ZnSnSbAs (No. 9); HSE06+SOC; undoped Seebeck coefficient (third, 300 K): -690 μV/K; undoped Seebeck coefficient (third, 600 K): -352 μV/K; undoped Seebeck coefficient (third, 900 K): -254 μV/K